Computed values

triclinic Mg3Si4O12H2 (space group P-1) was studied in r2SCAN+rVV10, where its basal spacing of the crystal equals 9.19 Å and its shortest interlayer contact equals 2.97 Å.